DFT results

| Compound | Space group | Method | Result |
|---|---|---|---|
| ZnAlCrO4 | Imma | r2SCAN+U | C11 344 GPa; C12 106 GPa; C13 153 GPa; C22 333 GPa; C23 171 GPa; C33 307 GPa |
| Gd5Y3O12 | I2_12_12_1, No. 24 | r²SCAN | C44 68.8 GPa; C55 68.7 GPa; C66 69.2 GPa |
| BaSnVF6 | P1, No. 1 | r2SCAN+U | C24 -3.3 GPa; C25 5.5 GPa; C26 -15.3 GPa; C34 0.1 GPa; C35 2.7 GPa; C36 -9.1 GPa |
| Mg3Pd5 | Cmmm, No. 65 | r²SCAN | C11 140 GPa; C12 118 GPa; C13 108 GPa; C22 175 GPa; C23 81.3 GPa; C33 176 GPa |
| Sc4Mg3Hf | P4/mmm, No. 123 | r²SCAN | C11 112 GPa; C12 9.2 GPa; C13 48.0 GPa; C33 70.6 GPa; C44 59.3 GPa; C66 19.7 GPa |
| La9Bi5O5 | P4/n | r2SCAN+rVV10 | C16 -16.7 GPa |
| Sc3PS2 | Immm, No. 71 | r²SCAN | C11 185 GPa; C12 36.7 GPa; C13 81.9 GPa; C22 249 GPa; C23 38.9 GPa; C33 176 GPa |
| AgIr2O6 | P-31m, No. 162 | r²SCAN | C11 243 GPa; C12 129 GPa; C13 53.9 GPa; C33 83.6 GPa; C44 21.9 GPa; C15 -9.5 GPa |
| TiPd5Si | P4/mmm, No. 123 | r²SCAN | C11 270 GPa; C12 163 GPa; C13 141 GPa; C33 282 GPa; C44 80.2 GPa; C66 107 GPa |
| C24H44Cu2O10 | P-1, No. 2 | r2SCAN+rVV10 | C44 5.7 GPa; C55 4.9 GPa; C66 4.9 GPa; C14 0.1 GPa; C15 -0.4 GPa; C16 0.9 GPa |
| Ru4Al3P | Pmmm, No. 47 | r²SCAN | C11 435 GPa; C12 131 GPa; C13 142 GPa; C22 388 GPa; C23 158 GPa; C33 397 GPa |
| cesium tetrabromozincate | Pnma, No. 62 | r2SCAN+rVV10 | C44 5.2 GPa; C55 6.0 GPa; C66 6.4 GPa |
| RbCrSnSe4 | Pm, No. 6 | r2SCAN+rVV10 | C46 -2.1 GPa |
| Ag2SF | Imma, No. 74 | r²SCAN | C44 8.9 GPa; C55 9.2 GPa; C66 8.4 GPa |
| Na2W2O7 | Cmc21 | r²SCAN | C11 373 GPa; C12 42.1 GPa; C13 71.9 GPa; C22 109 GPa; C23 26.9 GPa; C33 147 GPa |
| CrNbSe5 | P21/m | r2SCAN+rVV10 | C11 63.2 GPa; C12 31.5 GPa; C13 15.2 GPa; C22 115 GPa; C23 20.1 GPa; C33 96.1 GPa |